DFT results

* CuC8H16S4Br (I4): r2SCAN+rVV10 electrons per atom (filled shells, Br 4p) 5.7, band centre from the valence band top (filled shells, Br 4p) -2.57 eV
* γ-Ge3N4 (Fd-3m), ε_[111] = +1.5%, uniaxial: r2SCAN volume 10.0 Å³ per atom
* Bi2Si3O9 (P63/m), Nb substituting for Bi, 1 in 4: r2SCAN net spin moment of the cell 1.998 μB, largest spin moment on one atom 1.448 μB
* Hf4Co3Al16 (P4/mmm): r2SCAN electrons per atom (filled shells, Hf 5d) 3.4, band centre from the Fermi level (filled shells, Hf 5d) -3.01 eV, electrons per atom (filled shells, Co 3d) 8.2, band centre from the Fermi level (filled shells, Co 3d) -2.22 eV, electrons per atom (filled shells, Al 3p) 2.2, band centre from the Fermi level (filled shells, Al 3p) -4.14 eV